Formula & Symmetry & Theory & Unit cell volume [Å³] & Number of formula units Z \\
\hline
ZrNb6C & I4/mmm, No. 139 & r2SCAN+rVV10 & 271.8 & 2 \\